Calculated properties

Q: What does DFT-r2SCAN give for Ba4Fe3HfO12 in Im-3, No. 204?
A: The ferromagnetic stabilization energy relative to the lowest competing magnetic order is 11 meV per magnetic atom.

Q: What does DFT-r2SCAN give for Ti2O3F in Amm2, No. 38?
A: The ferromagnetic stabilization energy relative to the lowest competing magnetic order is 16 meV per magnetic atom.

Task: estimate the r2SCAN+U result for TcO2 in Pbcn.
Answer: ferromagnetic stabilization energy relative to the lowest competing magnetic order -62.1 meV per magnetic atom

Task: estimate the r2SCAN+rVV10 result for Sr2Cr(BO3)2 in C2/m, No. 12.
Answer: ferromagnetic stabilization energy relative to the lowest competing magnetic order -4 meV per magnetic atom

Task: estimate the r2SCAN+U+rVV10 result for Mn2O3 in C2/c, No. 15.
Answer: ferromagnetic stabilization energy relative to the lowest competing magnetic order -32 meV per magnetic atom

Q: What does DFT-r2SCAN give for NaMn3O6 in P1, No. 1 (remark: the magnetic order is undecided)?
A: The ferromagnetic stabilization energy relative to the lowest competing magnetic order is -33 meV per magnetic atom.

Task: estimate the r2SCAN+U result for RbCo2F6 in F-43m, No. 216.
Answer: ferromagnetic stabilization energy relative to the lowest competing magnetic order -106 meV per magnetic atom

Task: estimate the DFT-r2SCAN result for MgV8O9 in C2/m, No. 12.
Answer: ferromagnetic stabilization energy relative to the lowest competing magnetic order -387 meV per magnetic atom

Task: estimate the DFT-r2SCAN result for Mo6ReMn in I4/mmm.
Answer: ferromagnetic stabilization energy relative to the lowest competing magnetic order 118 meV per magnetic atom

Task: estimate the DFT-r2SCAN result for Tl2Mn2ThSe5 in C2/m, No. 12.
Answer: ferromagnetic stabilization energy relative to the lowest competing magnetic order -81 meV per magnetic atom

Task: estimate the DFT-r2SCAN result for Mg3Ni4O8 in R-3m.
Answer: ferromagnetic stabilization energy relative to the lowest competing magnetic order -3 meV per magnetic atom

Q: What does r2SCAN+U give for LaBiNi2O6 in R3, No. 146?
A: The ferromagnetic stabilization energy relative to the lowest competing magnetic order is -66 meV per magnetic atom.

Task: estimate the r2SCAN+U result for Li3CoFe5F18 in P321, No. 150.
Answer: ferromagnetic stabilization energy relative to the lowest competing magnetic order -16 meV per magnetic atom

Q: What does r2SCAN+rVV10 give for FeRuF6 in R-3, No. 148?
A: The ferromagnetic stabilization energy relative to the lowest competing magnetic order is -10 meV per magnetic atom.

Q: What does DFT-r2SCAN give for CaThSc2Si2 in P4/nmm, No. 129 (remark: the magnetic order is undecided)?
A: The ferromagnetic stabilization energy relative to the lowest competing magnetic order is 1 meV per magnetic atom.

Q: What does DFT-r2SCAN give for Ti2ReFe in Fm-3m, No. 225?
A: The ferromagnetic stabilization energy relative to the lowest competing magnetic order is 65 meV per magnetic atom.